Computed values

formula & theory & remark & result \\
\hline
monolayer zirconium diselenide in contact with lead(111) & r²SCAN+rVV10 & - & unrelaxed work of separation 0.535 J/m²; spacing 3.118 Å; work function of the contact 3.865 eV; change of vacuum level on adding the sheet 1.219 eV \\
monolayer platinum diselenide in contact with lead(111) & r²SCAN+rVV10 & - & unrelaxed work of separation 0.507 J/m²; spacing 3.062 Å; work function of the contact 3.907 eV \\
monolayer zirconium diselenide in contact with ruthenium aluminide (110) & r²SCAN+rVV10 & - & unrelaxed work of separation 1.394 J/m²; spacing 2.325 Å; work function of the contact 4.847 eV; change of vacuum level on adding the sheet 0.207 eV \\
monolayer MoSi₂N₄ in contact with CuZn(110) & r²SCAN+rVV10 & - & unrelaxed work of separation 0.348 J/m²; spacing 3.433 Å; work function of the contact 4.860 eV; change of vacuum level on adding the sheet -0.503 eV \\
monolayer bismuth oxychloride in contact with hafnium nitride (100) & r²SCAN+rVV10 & - & unrelaxed work of separation 1.07 J/m²; spacing 2.70 Å; work function of the contact 2.25 eV; change of vacuum level on adding the sheet 1.65 eV \\
monolayer germanium selenide in contact with cobalt disilicide (110) & r²SCAN+rVV10 & the sheet didn't stay whole & unrelaxed work of separation 1.88 J/m²; spacing 2.47 Å; work function of the contact 5.06 eV; change of vacuum level on adding the sheet -0.266 eV \\
monolayer molybdenum ditelluride in contact with titanium(11-20) & r²SCAN+rVV10 & the sheet didn't stay whole & unrelaxed work of separation 2.60 J/m²; spacing 2.12 Å; work function of the contact 3.27 eV; change of vacuum level on adding the sheet 1.22 eV \\
monolayer α-In2Se3 (tetrahedral In down) on Ni(100) & r²SCAN+rVV10 & the sheet didn't stay whole & unrelaxed work of separation 3.786 J/m²; spacing 1.73 Å; work function of the contact 5.095 eV; change of vacuum level on adding the sheet 0.221 eV \\
monolayer molybdenum disulfide in contact with tantalum carbide (100) & r²SCAN+rVV10 & - & unrelaxed work of separation 0.825 J/m²; spacing 2.92 Å; work function of the contact 3.66 eV; change of vacuum level on adding the sheet 0.774 eV \\
monolayer tungsten diselenide in contact with palladium(100) & r²SCAN+rVV10 & - & unrelaxed work of separation 1.280 J/m²; spacing 2.352 Å; work function of the contact 5.172 eV; change of vacuum level on adding the sheet -0.628 eV \\
monolayer phosphorene in contact with palladium ditelluride & r²SCAN+rVV10 & - & unrelaxed work of separation 0.340 J/m²; spacing 3.336 Å; work function of the contact 4.801 eV; change of vacuum level on adding the sheet -0.020 eV \\
monolayer α-In₂Se₃ (tetrahedral indium down) in contact with rhodium(100) & r²SCAN+rVV10 & the sheet didn't stay whole & unrelaxed work of separation 2.973 J/m²; spacing 1.933 Å; work function of the contact 5.216 eV; change of vacuum level on adding the sheet 0.127 eV \\
monolayer zirconium disulfide in contact with purple plague (111) & r²SCAN+rVV10 & - & unrelaxed work of separation 1.02 J/m²; spacing 2.26 Å; work function of the contact 4.50 eV \\
monolayer antimony telluride in contact with tantalum(110) & r²SCAN+rVV10 & the sheet didn't stay whole & unrelaxed work of separation 3.818 J/m²; spacing 2.21 Å; work function of the contact 4.902 eV; change of vacuum level on adding the sheet -0.460 eV \\
monolayer tungsten diselenide in contact with rhenium(0001) & r²SCAN+rVV10 & - & unrelaxed work of separation 1.146 J/m²; spacing 2.583 Å; work function of the contact 5.077 eV; change of vacuum level on adding the sheet -0.924 eV \\
monolayer α-In2Se3 (tetrahedral In down) on AuIn2(111) & r²SCAN+rVV10 & - & unrelaxed work of separation 0.341 J/m²; spacing 2.91 Å; work function of the contact 4.213 eV; change of vacuum level on adding the sheet 1.296 eV \\
monolayer gallium selenide in contact with molybdenum(111) & r²SCAN+rVV10 & - & unrelaxed work of separation 1.733 J/m²; spacing 1.877 Å; work function of the contact 3.999 eV; change of vacuum level on adding the sheet 0.327 eV \\
monolayer MoSi₂N₄ in contact with bismuth(01-12) & r²SCAN+rVV10 & - & unrelaxed work of separation 0.294 J/m²; work function of the contact 4.182 eV; change of vacuum level on adding the sheet -0.290 eV \\
monolayer tin diselenide in contact with PdBi₂ & r²SCAN+rVV10 & - & unrelaxed work of separation 0.534 J/m²; spacing 2.91 Å; work function of the contact 3.75 eV; change of vacuum level on adding the sheet 1.35 eV \\
monolayer lead iodide in contact with magnesium(0001) & r²SCAN+rVV10 & - & unrelaxed work of separation 0.193 J/m²; spacing 3.67 Å; work function of the contact 3.91 eV; change of vacuum level on adding the sheet -0.0565 eV \\
monolayer WSi₂N₄ in contact with nickel disilicide (110) & r²SCAN+rVV10 & - & unrelaxed work of separation 0.339 J/m²; spacing 3.47 Å; work function of the contact 4.802 eV; change of vacuum level on adding the sheet -0.382 eV \\
monolayer arsenene on 1T-TaS2 & r²SCAN+rVV10 & - & unrelaxed work of separation 0.266 J/m²; spacing 3.32 Å; work function of the contact 5.21 eV; change of vacuum level on adding the sheet -0.316 eV \\
monolayer molybdenum ditelluride in contact with scandium(0001) & r²SCAN+rVV10 & - & unrelaxed work of separation 1.55 J/m²; spacing 2.57 Å; work function of the contact 3.48 eV; change of vacuum level on adding the sheet 0.744 eV \\
monolayer platinum ditelluride in contact with rhodium ditelluride & r²SCAN+rVV10 & - & unrelaxed work of separation 0.553 J/m²; spacing 2.935 Å; work function of the contact 5.180 eV; change of vacuum level on adding the sheet -0.486 eV \\
monolayer phosphorene in contact with bismuth(01-12) & r²SCAN+rVV10 & - & unrelaxed work of separation 0.393 J/m²; spacing 3.327 Å; work function of the contact 4.092 eV; change of vacuum level on adding the sheet 0.347 eV \\
monolayer zirconium trisulfide in contact with arsenic(0001) & r²SCAN+rVV10 & - & unrelaxed work of separation 0.282 J/m²; spacing 3.348 Å; work function of the contact 4.291 eV; change of vacuum level on adding the sheet 0.497 eV \\
monolayer gallium telluride in contact with palladium(110) & r²SCAN+rVV10 & - & unrelaxed work of separation 1.52 J/m²; spacing 2.12 Å; work function of the contact 4.83 eV; change of vacuum level on adding the sheet -0.349 eV \\